Simulation summary

Task: estimate the r2SCAN+rVV10 result for C14H14MnN2O5S2 (C2/c).
Answer: nearest-neighbour bond length d(Mn–O) 2.20 Å

Q: What does r²SCAN give for Mn<sub>2</sub>Pd<sub>5</sub>Au<sub>5</sub> (C2/m, no. 12)?
A: The worst-axis resistivity scaling figure of merit ρ<sub>0</sub> × λ is 14.9 ×10⁻¹⁶ Ω m² and the degree of spin polarization of the current is 45 %.